DFT results

| formula | space group | system | method | remark | result | experiment |
|---|---|---|---|---|---|---|
| Ca₃Ce₂PuP₆ | C2/m, monoclinic | - | DFT (r2SCAN) | - | E_hull 8 meV atom⁻¹; E_coh per atom 4.62 eV/atom; density 4.69 g/cc | - |
| clinopyroxene ZnSiO₃ | C2/c, monoclinic | - | DFT (r2SCAN) | - | square root of the 1D mean-square displacement of O at 0 K 5.6 pm; square root of the 1D mean-square displacement of O at 300 K 8.9 pm; square root of the 1D mean-square displacement of Si at 0 K 4.1 pm; square root of the 1D mean-square displacement of Si at 300 K 6.9 pm; square root of the 1D mean-square displacement of Zn at 0 K 4.4 pm; square root of the 1D mean-square displacement of Zn at 300 K 9.0 pm | - |
| In₂AsP | P4̄m2, tetragonal | antisite arsenic on the phosphorus sublattice (As_{P}), growth conditions most conducive to defect formation | r2SCAN+rVV10 with HSE06 band edges | - | defect formation energy ΔHD,q (q = 0, EF = EV) -0.04 eV | - |
| Sc₆Ti₇Ni₁₆ | Fm3̄m, cubic | - | DFT (r2SCAN) | - | bare conduction-electron plasma energy Ep 1.64 eV; position of the lowest plasmon resonance 13.81 eV; solar-weighted absorptance of an optically thick sample 42 %; light transmittance τv of a 10 nm layer 21 %; ⟨ε2^inter⟩ (800–2500 nm) 51 | - |
| Ba2Mn0.5Zn0.5ReO6 | Fm-3m | random alloy | r2SCAN+U | - | average volume per atom 13.5 A^3/atom | - |
| MnTi2O5 | Cmcm | at 300 K | r2SCAN+U | - | median mean free path Λ of thermal energy carriers 37 nm; median speed of heat-carrying phonons 3.7 km/s; median phonon scattering time for heat-carrying modes 7.9 ps | - |
| Sc6Si2GeBr6 | C2/m | - | r2SCAN+D3(BJ) | - | average distance between Ge and its 6 nearest neighbours 2.690 Å; average distance between Si and its 6 nearest neighbours 2.680 Å | - |
| CaAg₈Zn₂ | C2/m, monoclinic | - | DFT (r2SCAN) | - | Re(ε) at 633 nm -18; ε2 at 633 nm 15 | - |
| RhAsSe | Pca2₁, orthorhombic | - | DFT (r2SCAN) | - | Vzz at the Rh nucleus -3.71 ×10²¹ V/m²; Rh-site field-gradient asymmetry parameter 0.23; Vzz at the As nucleus 23.5 ×10²¹ V/m²; As-site field-gradient asymmetry parameter 0.00; magnitude of CQ(As) 177 MHz; highest-frequency As NQR line 88.3 MHz | - |
| MgAu4Ga | Cmmm | - | DFT (r2SCAN) | - | Vzz at the Mg nucleus -0.27 ×10²¹ V/m²; Mg-site field-gradient asymmetry parameter 0.56; magnitude of CQ(Mg) 1.31 MHz; highest-frequency Mg NQR line 0.373 MHz; Vzz at the Ga nucleus 1.88 ×10²¹ V/m²; Ga-site field-gradient asymmetry parameter 0.04 | - |
| (001)-oriented Sr₂NiScPO₃ surface | P4/nmm, tetragonal | terminated by O over Sr | DFT (r2SCAN) | - | surface relaxation Δz of the outer O atoms (relative to the slab center, outward positive) -0.02 Å | - |
| DyAs | Fm-3m | - | rVV10 | - | length of lattice vector a 5.854 Å | a = 5.79 Å (NaCl type, 298 K) |
| tetragonal InGaP₂(100) [zincblende (110)] covered by hexagonal NiAs(101̄0) | - | - | r2SCAN+rVV10 | this method failed a lab check: work of separation | work of separation 0.888 J/m^2 | - |
| ScSbSe3 | P21/m | Sn on Sb's site, in the growth that favours it most | r2SCAN+rVV10 with HSE06 band edges | - | defect formation energy ΔHD,q (q = 0, EF = EV) 0.35 eV; defect formation energy ΔHD,q (q = -1, EF = EV) 0.38 eV | - |
| CuZn₂GaS₄ | I4̄2m, tetragonal | vacant zinc site (Va_{Zn}) | r2SCAN with HSE06 band edges | further charges may be stable | E_ZPL (electron capture, initial charge -1) 1.72 eV | - |
| Ce6Mg23C | Fm-3m | - | DFT (r2SCAN) | - | Ce 5d projected DOS at the Fermi level (states/eV per Ce atom) 1.19; Ce 4f projected DOS at the Fermi level (states/eV per Ce atom) 0.43; C 2p projected DOS at the Fermi level (states/eV per C atom) 0.085 | - |
| K₃Mn₂H₂Cl₅ | Immm, orthorhombic | - | r2SCAN+rVV10 | - | density 2.64 g/cc; energy relative to competing phases 68 meV atom⁻¹; E_coh per atom 3.27 eV/atom | - |
| C8H5BrO3 | P21/c | - | r2SCAN+rVV10 | - | electron effective mass along the b axis 3.9 m_0; CB effective mass me* at 35° from the a* direction 23 m_0; electron effective mass along a direction 20° from [101̄] 41 m_0 | - |
| Ga2Te5 | Cmc21 | As on Te's site, site 4a at 0 0.24 0.27, in the growth that favours it most | r2SCAN+rVV10 with HSE06 band edges | - | defect formation energy ΔHD,q (q = +1, EF = EV) 0.98 eV; defect formation energy ΔHD,q (q = 0, EF = EV) 0.97 eV; defect formation energy ΔHD,q (q = -1, EF = EV) 0.98 eV | - |
| Zr₃Pt₂CuAl₃ | P6̄2m, hexagonal | - | DFT (r2SCAN) | - | Zr 4d projected DOS at the Fermi level (states/eV per Zr atom) 0.93; Pt 5d projected DOS at the Fermi level (states/eV per Pt atom) 0.20; Cu 3d projected DOS at the Fermi level (states/eV per Cu atom) 0.084; Al 3p projected DOS at the Fermi level (states/eV per Al atom) 0.22 | - |
| film of cubic KTaO₃(100) on cubic ZnSe(100), coincidence cell 2 | - | - | r2SCAN+rVV10 with HSE06 band edges | - | VBO (KTaO₃ − ZnSe) -1.03 eV; CBO (KTaO₃ − ZnSe) 0.0549 eV | - |
| B19 MoRh | Pmma | +2.4% uniaxial strain along [010], other dimensions held | PET-OMAD-S (machine-learned potential) | - | min. optical phonon freq. at Γ (imag. as negative) 95.14 cm^-1 | - |
| Ca₃Cu₆Zn₂ | Im3̄m, cubic | - | DFT (r2SCAN) | - | elastic stiffness constant C11 103 GPa; elastic stiffness constant C12 49.0 GPa; elastic stiffness constant C44 29.7 GPa | - |
| cubic MgAg(100) on an orthorhombic LaYO₃(100) substrate | - | - | r2SCAN+rVV10 with HSE06 band edges | this method failed a lab check: a barrier's change between two metals on one substrate | φBn 1.92 eV; φBp 4.43 eV | - |
| La5RuSn3 | P63/mcm | - | DFT (r2SCAN) | - | ε2^inter(3 eV) 13; ε2^inter(5 eV) 8.2 | - |
| Ge3C | P3m1 | - | DFT (r2SCAN) | - | E_form 0.57 eV/atom | - |
| Ni6Zn2Ge | P-62m | - | DFT (r2SCAN) | - | bare conduction-electron plasma energy Ep 4.84 eV; smallest principal Drude plasma energy ħω_p 4.58 eV; position of the lowest plasmon resonance 14.86 eV; Q_LSP (−ε′/ε″) at 633 nm 0.43; solar-weighted absorptance of an optically thick sample 36 %; light transmittance τv of a 10 nm layer 33 % | - |
| BaLa₂O₂F₄ | I4/mmm, tetragonal | - | DFT (r2SCAN) | - | density 5.62 g/cc; energy relative to competing phases 17 meV atom⁻¹; E_coh per atom 6.27 eV/atom | - |
| (101)-oriented ScHf₄Zn₅ surface | P4/mmm, tetragonal | 9.6 Å slab | DFT (r2SCAN) | - | DOS within ~0.2 eV of EF 0.838 states/eV per atom | - |
| Pt0.619W0.381Se2 | P-3m1 | random alloy | r2SCAN+rVV10 | - | ΔH_mix -2.4 meV atom⁻¹; regular solution parameter Ω -0.030 eV per shared site; density 8.67 g/cc; relative volume deviation from Vegard's law 5.2 % | - |
| amorphous Al₀.₇₆Ba₀.₁₂Sr₀.₁₂O₀.₈₂₄N₀.₃₇ | - | - | r2SCAN+rVV10 | a learned potential made the glass | optical relative permittivity ε_opt 3.34; zero-frequency dielectric constant 10.9 | - |
| Fe2NiPd | P4/nmm | - | DFT (r2SCAN) | - | DOS within ~0.2 eV of EF 0.640 states/eV per atom; near-EF spin polarization -54.31 %; largest atomic spin magnetic moment 3.196 Bohr magnetons; orbital contribution to the magnetic moment of the most magnetic element 0.059 Bohr magnetons | - |